Simulation summary

HSE06 hybrid DFT predicts that Na replacing Ga in wurtzite gallium nitride has an emission linewidth at 300 K for electron capture by the -1 charge state of 0.43 eV.
HSE06 hybrid DFT gives monoclinic TlLa₂ScO₆ in P2₁/c a calculated band-gap energy of 4.2 eV.
r2SCAN meta-GGA gives monoclinic Ti₇P₄ in C2/m a G of 88 GPa and a Young's modulus E of 223 GPa.
r2SCAN meta-GGA gives non-crystalline 71SnO₂–29In₂O₃ (mol%) (remark: a learned potential made the glass) a static dielectric constant ε0 of 15.348.
r2SCAN+rVV10 predicts that rhombohedral calcium cyanate (CaC₂O₂N₂) in R3c has a density ρ of 2.73 g cm⁻³, a ΔE vs. competing phases of -5 meV per atom and an E_coh of 6.10 eV atom⁻¹.
r2SCAN meta-GGA gives orthorhombic Nb₄Cr₃Ru in Pmmm a ρ × λ (worst axis) of 12.8 ×10⁻¹⁶ Ω m² and a charge-current spin polarization Pj of -5 %.
r2SCAN meta-GGA predicts that a neutral missing B atom in tetragonal LaIr₄B₄ in P4₂/n (36-atom cell) has a mean radial displacement of the defect's first coordination shell (positive outward) of 0.014 Å and a max. displacement of host atoms of 0.231 Å.
GGA-PBEsol gives Ti6HfAl in P-6m2 an atomic volume of 17 Å^3/atom.
r2SCAN and r2SCAN+rVV10 gives triclinic TeSe₃O in P1 a n for E ∥ (θ = 77° from z, φ = 15° from x) of 2.595, a n for E ∥ (θ = 87° from z, φ = −76° from x) of 2.990 and a n for E ∥ (θ = 13° from z, φ = −179° from x) of 3.234.
r2SCAN meta-GGA predicts that tetragonal La₈RhAu₅ in I-4 has a rhodium electric field gradient (Vzz) of -23.0 ×10²¹ V/m² and an EFG asymmetry parameter η at the Rh site of 0.00.
r2SCAN meta-GGA gives Mg3TaRh4 in Pmmm (remark: metallic, and in good metals electrons carry most of the heat) a Pugh's ductility index (B/G) of 2.00, a longitudinal elastic wave velocity (vl) of 5.18 km s⁻¹, a shear-wave speed cs of 2.84 km s⁻¹, an average sound speed v_avg of 3.16 km s⁻¹, a θD of 381 K and an amorphous limit of the lattice thermal conductivity of 0.99 W/m-K.
GGA-PBEsol gives wurtzite-stannite Cu₂CdSiS₄ a lowest zone-center optical phonon frequency (negative if imaginary) of 49.44 cm⁻¹.